Computed values

## CoTeSe (Pca2₁)
r2SCAN results
V/N: 19.3 Å³ per atom

## barium tetratitanate (Pmmn), P in an interstitial position
r²SCAN, against HSE06's band edges results
donor ionisation energy (EC − ED): 0.63 eV
defect acceptor level above the valence band edge: 3.80 eV
depth ΔE of the deepest defect level from the closer of Ec and Ev: 1.18 eV

## Ta3Nb3Sn2 (Amm2)
r2SCAN results
ΔEf: -0.12 eV/atom

## Fr₂TaBr₆ (Fm-3m)
r²SCAN+rVV10 results
francium electric field gradient (Vzz): -2.85 ×10²¹ V/m²
francium electric field gradient (EFG) asymmetry parameter: 0.00
tantalum electric field gradient (Vzz): -26.8 ×10²¹ V/m²
tantalum electric field gradient (EFG) asymmetry parameter: 0.00
Ta quadrupolar coupling constant CQ (absolute value): 2055 MHz
highest NQR transition frequency for Ta: 440 MHz

## wolframite-type gallium niobate, electron transport
HSE06 with spin–orbit coupling results
highest power factor normalised by the relaxation time at 300 K with a Seebeck coefficient of magnitude no less than 100 microvolts per K: 14 ×10¹⁰ W/(m K² s)

## SrPdWO6 (P312)
r2SCAN results
highest polar LO phonon frequency: 698 1/cm

## NiAs-type barium oxide (P6₃/mmc), +1.2% uniaxial deformation along [1-100]
WC results
frequency of the lowest Γ-point optical mode (negative values denote imaginary frequencies): 83.50 1/cm

## Ag₂CuPdF₆ (P2₁/c)
r²SCAN+U results
silver electric field gradient (Vzz): -3.19 ×10²¹ V/m²
silver electric field gradient (EFG) asymmetry parameter: 0.52
copper electric field gradient (Vzz): -24.4 ×10²¹ V/m²
copper electric field gradient (EFG) asymmetry parameter: 0.03
Cu quadrupolar coupling constant CQ (absolute value): 130 MHz
highest NQR transition frequency for Cu: 65.0 MHz

## LuSeCl (Pmmn)
r²SCAN+rVV10 results
calculated band gap Eg: 2.53 eV

## Zr₃MoW₂Si₃ (Amm2)
HSE06 results
calculated band gap Eg: 0.00 eV

## RbCuZnSe2 (Cmme)
r²SCAN+rVV10 results
rubidium electric field gradient (Vzz): 0.67 ×10²¹ V/m²
rubidium electric field gradient (EFG) asymmetry parameter: 0.82
Rb quadrupolar coupling constant CQ (absolute value): 2.17 MHz
highest NQR transition frequency for Rb: 1.20 MHz
copper electric field gradient (Vzz): -9.86 ×10²¹ V/m²
copper electric field gradient (EFG) asymmetry parameter: 0.35

## Heusler Rh₂MnGe (Fm-3m)
r2SCAN results
ΔEf: -0.59 eV/atom

## Rb8As2Se (Immm)
r²SCAN+rVV10 results
distance to the convex hull: 10 meV/atom
cohesive energy per atom: 2.05 eV/atom
crystallographic density Dx: 3.60 g/cm^3

## monoclinic TaTe₂(20-1)/hexagonal WSe₂(0001) stack
r²SCAN+rVV10 results
shortest interfacial contact distance: 3.53 Å
interface dipole Δ: 0.13 eV

## Ba₅CaTe₆ (C2/m)
r²SCAN+rVV10 results
specific heat cv at 298 K: 0.197 J g⁻¹ K⁻¹

## Mg₅HfPd₄ (P4/mmm)
r2SCAN results
mean Mg Bader volume: 5.8 Å3
mean Hf Bader volume: 33.4 Å3
mean Pd Bader volume: 26.7 Å3